First-principles data

Task: estimate the GGA-PBEsol result for CdAl2Te2Se2 [C2].
Answer: mh* (harmonic average over directions) 0.313 mₑ, GH 18.42 GPa, E_VRH 46.74 GPa, VRH Poisson's ratio 0.268 and polycrystalline longitudinal sound velocity 3.474 km s⁻¹

Q: What does r²SCAN give for Ca2Cu2O5 [Pna2_1]?
A: The nearest-neighbour Cu–O distance is 1.81 angstrom and the nearest-neighbour Ca–O distance is 2.25 angstrom.

Task: estimate the HSE06 result for PrCrB4 [Pbam] (remark: 4f levels left out).
Answer: theoretical electronic band gap 0.00 eV

Task: estimate the r²SCAN result for NbMoCr4 [F-43m].
Answer: reflectivity (450 nm) 63 %, reflectivity (550 nm) 63 %, reflectivity (633 nm) 64 % and reflectivity (650 nm) 64 %

Task: estimate the r²SCAN result for Cd2InMo3Se8 [R-3m].
Answer: maximum atomic magnetic moment μ_max 2.17 Bohr magnetons, saturation magnetization 0.00 T and energy of the lowest non-ferromagnetic order relative to the ferromagnetic state -41 meV per magnetic atom

Q: What does r²SCAN give for Fe32AsSe8S23 [Cmm2]?
A: The E_f is -0.49 eV/atom.

Task: estimate the r²SCAN result for Nb3Ru [Cmcm].
Answer: C_abs/V of a small sphere in water (400–700 nm) 9.9 μm²/μm³ and C_abs/V of a small sphere in water (700–1350 nm) 2.7 μm²/μm³

Q: What does r²SCAN+rVV10 give for C13H5F5O2 [P2_1]?
A: The C44 is 14.1 GPa, the C55 is 5.0 GPa, the C66 is 5.8 GPa, the C15 is -1.7 GPa, the C25 is -0.6 GPa and the C35 is -0.8 GPa.

Q: What does HSE06 give for Ru on Nb's site in amorphous Nb2O5 (remark: this method missed its lab check; a learned potential made the glass)?
A: The σ of the vertical level E − EV over sites, q = +1 → 0 is 0.47 eV, the σ of the vertical level E − EV over sites, q = 0 → +1 is 0.37 eV, the σ of the vertical level E − EV over sites, q = 0 → -1 is 0.42 eV, the σ of the vertical level E − EV over sites, q = -1 → 0 is 0.11 eV, the σ of the vertical level E − EV over sites, q = -1 → -2 is 0.24 eV and the σ of the vertical level E − EV over sites, q = -2 → -1 is 0.30 eV.

Task: estimate the r²SCAN with HSE06 band edges result for Y_Al in YAlO3 [Pnma] (remark: further charges may be stable).
Answer: (+/0) charge transition level above the VBM 0.90 eV, (+/0) charge transition level below the CBM 6.46 eV, (0/−) charge transition level above the VBM 6.67 eV, (0/−) charge transition level below the CBM 0.69 eV, (−/2−) charge transition level above the VBM 6.92 eV and (−/2−) charge transition level below the CBM 0.44 eV

Task: estimate the HSE06 result for PbInBr3 [P21/m].
Answer: theoretical minimum vertical gap between the valence and conduction bands 2.74 eV, theoretical band gap including spin-orbit coupling 2.39 eV and theoretical Eg^dir (with SOC) 2.42 eV

Q: What does HSE06 give for BaMg2P2(101) surface [I4/mmm] (P-terminated, with Mg beneath, from the bulk band edges)?
A: The surface ionisation energy is 5.22 eV.

Q: What does r²SCAN give for Ti6ZnSb [Pm-3]?
A: The EFG Vzz (Ti) is 3.74 ×10²¹ V/m², the ηQ(Ti) is 0.87, the magnitude of the Ti quadrupole coupling constant is 22.3 MHz, the highest nuclear quadrupole resonance frequency of titanium is 4.40 MHz, the EFG Vzz (Zn) is -0.37 ×10²¹ V/m² and the ηQ(Zn) is 0.55.

Q: What does r²SCAN give for La2Mn2Si2N [C2/m]?
A: The (ρλ)_max (worst transport axis) is 103 ×10⁻¹⁶ Ω m².

Q: What does r²SCAN + spin-orbit coupling give for Rb2Sn2O3 [R-3m]?
A: The σ/τ at zero doping and T = 600 K is 9.4e-06 ×10¹⁸ per Ω m s and the σ/τ at zero doping and T = 900 K is 0.0011 ×10¹⁸ per Ω m s.

Task: estimate the r²SCAN+rVV10 result for CaGeN2(110) on a Ga2AsP(100) [zincblende (110)] substrate, lattice match 2.
Answer: work of separation (WoS) 1.37 J/m^2, shortest film–substrate distance 1.90 angstrom and potential step due to the interface dipole -1.60 eV